Within PET-OMAD-S (machine-learned potential), In₃GaAl₂P₆ (P1) is found to have a conventional cell volume of 272.6 Å³ and a number of atoms in the cell of 12.

Within AM05, Ba₄B₁₁O₂₀F (Cmc2₁) is found to have a unit cell volume (Z = 4) of 1771 Å³ and a volume per atom of 12.30 Å³.

Within r2SCAN+rVV10, Mg₂SnCl₆ (P3̄1m) is found to have a unit cell volume (9 atoms) of 218.2 Å³.

K₂Sb₂Al₂O₇ (P3̄m1) was studied in DFT (PBEsol), where its cell volume V equals 223.6 Å³ and its number of formula units Z equals 1.

Within HSEsol, ZrPt₅ (Cmmm) is found to have a cell volume V (12 atoms) of 185.8 Å³ and a volume per atom of 15.49 Å³.

Within r2SCAN+rVV10, Bi₂MgS₄ (Cm) is found to have a cell volume V (14 atoms) of 351.3 Å³.

La₃Zn₂ (I4/mmm) was studied in vdW-DF3-opt2, where its unit cell volume equals 276.1 Å³ and its number of atoms in the cell equals 10.

Within PET-OMat-S+D3(BJ) (machine-learned potential), rutile tin dioxide is found to have a cell volume V (Z = 2) of 74.53 Å³.

Within PET-OMat-S (machine-learned potential), HfZr₃Ti₄Pd₄ (I4mm) is found to have a unit-cell volume of 434.7 Å³, a number of formula units Z of 2 and a volume per atom of 18.11 Å³.

TlSe-type thallium indium diselenide was studied in HSE06 hybrid DFT, where its unit cell volume equals 465.9 Å³, its number of formula units Z equals 4 and its volume per atom equals 29.12 Å³.

Within r2SCAN meta-GGA, Lu₇Pt₁₆Cu₈Si (P4/mmm) is found to have a volume of the unit cell (32 atoms) of 504.3 Å³ and a volume per atom of 15.76 Å³.

Pb3ZnS2Se2 (R3m) was studied in HISS, where its unit-cell volume (hexagonal axes, 24 atoms) equals 629.2 Å³ and its volume per atom equals 26.22 Å³.

Within r2SCAN meta-GGA, Pd5As (C2/m) is found to have a volume of the unit cell (Z = 4) of 362.6 Å³.

TiMoPd6 (P63/mmc) was studied in r2SCAN meta-GGA, where its unit cell volume (Z = 2) equals 237.6 Å³.

Within SevenNet-0 (machine-learned potential), alpha-cobalt (P6₃/mmc) is found to have a unit-cell volume of 21.56 Å³ and a number of atoms in the cell of 2.

HgPbS (Pmn2₁) was studied in PET-OMAD-S (machine-learned potential), where its cell volume (Z = 2) equals 170.0 Å³.

Within MACE-MPA-0 (machine-learned potential), Hf₂MoMn₃ (R3̄m) is found to have a unit cell volume (hexagonal axes) of 272.6 Å³ and a number of atoms in the cell of 18.

KP₃O₈ (C2/m) was studied in DFT-LDA, where its volume of the conventional unit cell (24 atoms) equals 271.8 Å³.

Within vdW-DF3-opt1, RbIF2 (P63/mmc) is found to have a unit cell volume (Z = 2) of 221.5 Å³ and a volume per atom of 27.69 Å³.

Within r2SCAN meta-GGA, IrCuO₃ (C2/m) is found to have a unit cell volume of 226.7 Å³ and a number of atoms in the cell of 20.

Sn2SeO3 (R-3m) was studied in WC, where its unit-cell volume (hexagonal axes, Z = 6) equals 623.5 Å³.

Within r2SCAN+rVV10, TaRhTe₄ (Pmn2₁) is found to have a volume of the unit cell of 637.7 Å³ and a number of formula units Z of 4.

Within r2SCAN meta-GGA, K₂Ag₂NpS₄ (C2/m) is found to have a volume of the conventional unit cell (Z = 2) of 439.0 Å³.

YbNi₂Si₂ (I4/mmm) was studied in OFR2, where its conventional cell volume equals 146.9 Å³, its number of atoms in the cell equals 10 and its volume per atom equals 14.69 Å³.

Within r2SCAN meta-GGA, Ag15Hg(AsO4)(SO4)3Te4 (R3) is found to have a unit cell volume (hexagonal axes, 120 atoms) of 2016 Å³.

Within DFT (PBEsol), Ca₆SeTe₂S₃ (C2) is found to have a volume of the unit cell of 619.9 Å³ and a number of atoms in the cell of 24.

Mg(BF₄)F (C2/c) was studied in r2SCAN+rVV10, where its cell volume V equals 314.7 Å³ and its number of formula units Z equals 4.

TiNiP (P-62m) was studied in r2SCAN meta-GGA, where its unit cell volume equals 111.4 Å³ and its number of formula units Z equals 3.

Heusler TiRu2Ga (Fm-3m) was studied in vdW-DF-cx, where its unit cell volume equals 219.9 Å³ and its number of formula units Z equals 4.

In₃Ga₃As₂P₄ (Pmm2) was studied in r2SCAN meta-GGA, where its conventional cell volume (12 atoms) equals 285.0 Å³ and its volume per atom equals 23.75 Å³.

Within GFN1-xTB (tight binding), InGa₃Al₂P₂As₄ (P1) is found to have a unit cell volume of 276.4 Å³ and a number of atoms in the cell of 12.

Nb₂W₄Mo₃ (P3̄m1) was studied in SevenNet-0 (machine-learned potential), where its unit cell volume (9 atoms) equals 148.9 Å³ and its volume per atom equals 16.55 Å³.